{"formula": "SnZrS2Se2", "sg": "Cm", "case": "Sn(Zr)^{×} center (site 2 of 2), supercell size: 24 atoms, reference: pure elements", "xc": "DFT (r2SCAN)", "defect formation energy [eV]": 3.60}
{"formula": "AuMnRbTe2", "sg": "Cmme", "xc": "r2SCAN+rVV10", "shortest Au–Te distance [Å]": 2.59, "shortest Mn–Te distance [Å]": 2.74, "shortest Rb–Te distance [Å]": 3.79}